Calculated properties

formula, symmetry, theory, remark, result
LaLuAl2O6, P4/mmm, LDA, -, unit cell volume 99.50 Å³; number of formula units Z 1
trigonal BaLa2Se3 (barium lanthanum selenide), "P-3m1, trigonal", OFR2, doubtful: the cell isn't fully relaxed, volume of the conventional unit cell (6 atoms) 177.3 Å³
monoclinic PdTeIBr, "P2_1/m, monoclinic", r2SCAN+D3(BJ), -, unit cell volume 229.0 Å³; number of atoms in the cell 8
monoclinic ordered Mg0.5Cd0.5Se, "C2/m, monoclinic", PBEsol, -, cell volume (16 atoms) 342.0 Å³
L12 Ni3Sn, Pm-3m, PET-OMat-S (machine-learned potential), -, cell volume V (4 atoms) 51.61 Å³; volume per atom 12.90 Å³
trigonal Fe3Co10Mn intermetallic, "P3m1, trigonal", PBEsol, -, cell volume V (14 atoms) 145.8 Å³; volume per atom 10.41 Å³
monoclinic CaFeOSe, "P2_1, monoclinic", HSE06, -, unit-cell volume 153.5 Å³; number of formula units Z 2
rhombohedral GaAlSbAs, "R3m, rhombohedral", r2SCAN+rVV10, -, unit cell volume (hexagonal axes) 309.7 Å³; number of formula units Z 3
tetragonal BaCuGa intermetallic, "P4/nmm, tetragonal", MACE-MPA-0 (machine-learned potential), -, unit cell volume (6 atoms) 168.8 Å³
rhombohedral Sc2PbSb (scandium lead antimonide), "R-3m, rhombohedral", r2SCAN+rVV10, -, "unit cell volume (hexagonal axes, Z = 3) 307.6 Å³"
cubic Ba2NbMoO6 (barium niobium molybdenum oxide), "Fm-3m, cubic", r2SCAN, -, unit-cell volume (40 atoms) 549.6 Å³; volume per atom 13.74 Å³
BSbO4, P3121, r2SCAN, -, unit-cell volume 206.6 Å³; number of atoms in the cell 18; volume per atom 11.48 Å³